Calculated properties

When Ca2Cu5Zn4 (Fmmm) is calculated with r2SCAN, the L* is 87, the a* is 0.00, the CIELAB b* is 9 and the metric chroma C*_ab is 9.

When ZrCu3Al2 (P6/mmm) is calculated with r2SCAN, the L* is 73, the a* is 2, the CIELAB b* is 6 and the metric chroma C*_ab is 6.

We ran r2SCAN on ScMg2Cu9 (R-3m) and found that its L* is 85, its a* is 1, its CIELAB b* is 5 and its metric chroma C*_ab is 5.

We ran r2SCAN on VMo2Si (P42/mmc) and found that its L* is 82, its a* is 0.00, its CIELAB b* is 3 and its metric chroma C*_ab is 3.

When Ca2Pd4CuAs3 (P-4m2) is calculated with r2SCAN, the L* is 76, the a* is 1, the CIELAB b* is 5 and the metric chroma C*_ab is 5.

We ran r2SCAN on ScTa2C3 (Immm) and found that its L* is 65, its a* is -4, its CIELAB b* is -4 and its metric chroma C*_ab is 6.

When Zr3AlC2 MAX phase is calculated with r2SCAN, the L* is 73, the a* is -1, the CIELAB b* is 0.00 and the metric chroma C*_ab is 1.

When LaAu4Si2 (Cmmm) is calculated with r2SCAN, the L* is 77, the a* is -2, the CIELAB b* is 1 and the metric chroma C*_ab is 2.

When BiCoPdO6 (P-31c) is calculated with r²SCAN+U, the L* is 56, the a* is 0.00, the CIELAB b* is -6 and the metric chroma C*_ab is 6.

When stannite Cu2HgSnSe4 (I-42m) is calculated with r2SCAN, the L* is 60, the a* is -2, the CIELAB b* is 4 and the metric chroma C*_ab is 4.

When Ta2Be (I4/mcm) is calculated with r2SCAN, the L* is 78, the a* is 3, the CIELAB b* is 3 and the metric chroma C*_ab is 4.

We ran r2SCAN on MgPd2Au5 (Pbam) and found that its L* is 81, its a* is 3, its CIELAB b* is 5 and its metric chroma C*_ab is 6.

We ran r2SCAN on TmBe13 (Fm-3c) and found that its L* is 75, its a* is -1, its CIELAB b* is 4 and its metric chroma C*_ab is 4.

When MnNi3 (Pmmm) is calculated with r2SCAN, the L* is 81, the a* is 1, the CIELAB b* is 0.00 and the metric chroma C*_ab is 1.

When Pd2PtTe4 (C2/m) is calculated with r2SCAN, the L* is 85, the a* is 0.00, the CIELAB b* is 7 and the metric chroma C*_ab is 7.

When Y3RhPt2ZnSn2 (Amm2) is calculated with r2SCAN, the L* is 74, the a* is 0.00, the CIELAB b* is -1 and the metric chroma C*_ab is 1.

When CsZn3F9 (P6/mmm) is calculated with r2SCAN, the L* is 65, the a* is -13, the CIELAB b* is 31 and the metric chroma C*_ab is 34.

We ran r2SCAN on TiFe3C (Pm-3m) and found that its L* is 78, its a* is 0.00, its CIELAB b* is -2 and its metric chroma C*_ab is 2.

When LaIrAs (I41md) is calculated with r2SCAN, the L* is 75, the a* is -2, the CIELAB b* is 5 and the metric chroma C*_ab is 5.

We ran r2SCAN on Ni3Pd5 (P4/mmm) and found that its L* is 86, its a* is 1, its CIELAB b* is 4 and its metric chroma C*_ab is 4.

We ran r2SCAN on Ca2Ag2Ga (Immm) and found that its L* is 87, its a* is -2, its CIELAB b* is 6 and its metric chroma C*_ab is 7.

When Cu2Au4Ga (I4/mmm) is calculated with r2SCAN, the L* is 84, the a* is 0.00, the CIELAB b* is 10 and the metric chroma C*_ab is 10.

We ran r2SCAN on Sc3Ir5B2 (P4/mbm) and found that its L* is 77, its a* is 1, its CIELAB b* is 7 and its metric chroma C*_ab is 8.

We ran r2SCAN on La3Au2Ge4 (C2/m) and found that its L* is 73, its a* is 1, its CIELAB b* is 2 and its metric chroma C*_ab is 3.